Calculations on Cr2S3 (#167) with r2SCAN meta-GGA yield an average spin moment per Cr atom including induced moments of 3 Bohr magnetons.

Calculations on La3TcO7 (#63) with r2SCAN meta-GGA yield an average spin moment per Tc atom including induced moments of 1.85 Bohr magnetons.

Calculations on Li2CuO2 (#12) with r2SCAN+U yield an average spin moment per Cu atom including induced moments of 1 Bohr magnetons.

With r2SCAN meta-GGA, we obtain for YMgCo2Ge2 (#164) an average spin moment per Co atom including induced moments of 0.88 Bohr magnetons.

With r2SCAN+U, we obtain for NaHoNiWO6 (#4) an average spin moment per Ni atom including induced moments of 2 Bohr magnetons.

With r2SCAN+U, we obtain for SrEu(OH)2Br2 (#8) an average spin moment per Eu atom including induced moments of 6.99 Bohr magnetons.

Calculations on Zr3Ti2Al4 (#12) with r2SCAN meta-GGA yield an average spin moment per Ti atom including induced moments of 0.97 Bohr magnetons.

Calculations on NiIrF6 (#163) with r2SCAN+U yield an average spin moment per Ni atom including induced moments of 2 Bohr magnetons and an average spin moment per Ir atom including induced moments of 1 Bohr magnetons.